1. sapphire (Al$_{2}$O$_{3}$), Cl substituting for O next to F substituting for O: HSE06 metastable transition level above valence band (+2/+1) 7.20 eV, metastable transition level below conduction band (+2/+1) 0.90 eV, metastable transition level above valence band (+1/0) 6.42 eV, metastable transition level below conduction band (+1/0) 1.69 eV, metastable transition level above valence band (0/-1) 7.77 eV, metastable transition level below conduction band (0/-1) 0.34 eV
2. low quartz (O$_{2}$Si), Al substituting for Si next to interstitial H: HSE06 (remark: Al_Si–H_i(-2) is lower with its parts further apart) metastable transition level above valence band (-1/-2) 5.83 eV, metastable transition level below conduction band (-1/-2) 1.96 eV